According to LDA, orthorhombic Ni<sub>2</sub>Fe<sub>2</sub>O (Cmmm, orthorhombic) (remark: another spin order may be lower) has a magnetic moment per formula unit of 7.14 μB.
At the r²SCAN+U+rVV10 level, monoclinic VAl<sub>2</sub>Cl<sub>8</sub> (C2/c, monoclinic) shows a total spin moment per formula unit of 0.00 μB.
At the r²SCAN level, monoclinic TiKF<sub>5</sub> (C2/m, monoclinic) shows a magnetic moment of 0.00 μB per formula unit.
At the r²SCAN level, hexagonal Co<sub>6</sub>FeGe (P-6m2, hexagonal) shows a total spin moment of 12.77 μB per formula unit.
According to LDA+SOC, MnCu4In (F-43m) has a total spin moment of 3.94 μB per formula unit.
According to r²SCAN, monoclinic Ru<sub>3</sub>Sr<sub>2</sub>O<sub>10</sub> (C2/m, monoclinic) has a magnetic moment per formula unit of 0.00 μB.
According to r²SCANh, cubic Cd<sub>26</sub>BaS<sub>27</sub> (Fm-3m, cubic) has a total spin moment of 0.00 μB per formula unit.
According to r²SCAN, CsV3GeSb4 (P6/mmm) has a magnetic moment per formula unit of 0.00 μB.